{"formula": "Fm-3m Pt (110) on top of R-3m RbLaO2 (10-14), lattice match 2", "xc": "r²SCAN+rVV10", "remark": "this method failed a lab check: work of separation", "work of separation (WoS) [J/m2]": 1.68}